Calculated properties

According to r²SCAN, orthorhombic HfRh6Al5 intermetallic (Cmmm) has a density of electronic states at ε_F of 0.30 per eV per atom.
According to r²SCAN, triclinic Li5Ba6Cu5CdGe4Si2S24 (P1) has a calculated band gap E_g of 1.91 eV.